compound; space group; method; result
monoclinic Br2 H4 Mg1 O2; C2/m; SevenNet-l3i5 (machine-learned potential); "cell volume V 293.4 Å³; number of formula units Z 2"
orthorhombic Ga1 In2 P3; Cmc2_1; PBE; volume of the conventional unit cell (Z = 4) 585.8 Å³
triclinic C28H24N2O4S4; P-1; PET-MAD-S 1.6+D3(BJ) (machine-learned potential); unit cell volume (62 atoms) 632.0 Å³
K2NiF5; P4/mmm; r2SCAN+U; "unit cell volume 128.4 Å³; number of atoms in the cell 8; volume per atom 16.05 Å³"